Simulation summary

According to r2SCAN+rVV10, K6MnSe4 (P63mc) has a highest spin moment in any atom-centred sphere of 4.29 μB, a mean spin-splitting energy over the uppermost 1 eV of the occupied bands of 0.002 eV, a mean spin-splitting energy over the first 1 eV of the unoccupied bands of 0.002 eV and a ΔE (lowest non-altermagnetic order minus lowest altermagnetic order) of 0.1 meV per magnetic atom.
At the r2SCAN+U+rVV10 level, Tl5MnCl8 (No. 65) shows a highest spin moment in any atom-centred sphere of 3.78 μB.
According to r²SCAN, FeCu4Au5 (P4/mmm) has a highest spin moment in any atom-centred sphere of 3.25 μB.
According to r²SCAN, Nb2FeP (No. 11) has a highest spin moment in any atom-centred sphere of 1.80 μB.
According to r²SCAN, Y5Co2Al (No. 140) has a highest spin moment in any atom-centred sphere of 1.41 μB and a ΔE (lowest non-altermagnetic order minus lowest altermagnetic order) of -34 meV per magnetic atom.
According to r2SCAN+U, Ca2TaVO6 (P21/c) has a highest spin moment in any atom-centred sphere of 1.50 μB and a ΔE (lowest non-altermagnetic order minus lowest altermagnetic order) of -6.0 meV per magnetic atom.
At the r²SCAN level, Cr3N (No. 20) shows a highest spin moment in any atom-centred sphere of 2.34 μB and a ΔE (lowest non-altermagnetic order minus lowest altermagnetic order) of -156 meV per magnetic atom.
At the r2SCAN+U level, AgCrP2O7 (No. 14) shows a highest spin moment in any atom-centred sphere of 2.42 μB, a mean spin-splitting energy over the uppermost 1 eV of the occupied bands of 0.009 eV, a mean spin-splitting energy over the first 1 eV of the unoccupied bands of 0.014 eV and a ΔE (lowest non-altermagnetic order minus lowest altermagnetic order) of 0.0 meV per magnetic atom.
At the r²SCAN level, Fe3Al2Ge3 (No. 2) shows a highest spin moment in any atom-centred sphere of 1.76 μB.
According to r2SCAN+U, Li2CoW2O8 (No. 2) has a highest spin moment in any atom-centred sphere of 2.61 μB.
According to r²SCAN, Bi4CoS7 (C2/m) has a highest spin moment in any atom-centred sphere of 2.46 μB.
At the r²SCAN level, Ca3OsN3 (No. 176) shows a highest spin moment in any atom-centred sphere of 0.53 μB.